Computed values

Q: What does r2SCAN+U+rVV10 give for monoclinic cesium chromium trichloride (space group C2/c, No. 15)?
A: The me* along b is 6.8 m0, the electron effective mass at 15° from [101] is 7.5 m0 and the electron effective mass at 5° from [10−1] is 32 m0.

Q: What does r2SCAN+U give for triclinic V2(PO4)3 (space group P-1, No. 2)?
A: The electron effective mass at 10° from [1−10] is 5.8 m0, the electron effective mass at 6° from [111] is 9.7 m0 and the electron effective mass at 21° from [10−1] is 17 m0.

Task: estimate the r2SCAN+rVV10 result for orthorhombic Ba2CaBi2 (space group Ibam, No. 72).
Answer: electron effective mass along c 0.24 m0, me* along b 0.38 m0 and effective mass of electrons along the crystallographic a axis 0.77 m0

Task: estimate the r2SCAN+rVV10 result for triclinic C6H10Cl2N2 (space group P-1, No. 2).
Answer: electron effective mass at 5° from [10−1] 3.3 m0, electron effective mass at 21° from [1−10] 6.4 m0 and electron effective mass at 9° from [111] 11 m0